[r²SCAN] Au5InGe [P4/mmm]: quadrupole coupling size (Ge) = 32.0 MHz, highest NQR line (Ge) = 5.34 MHz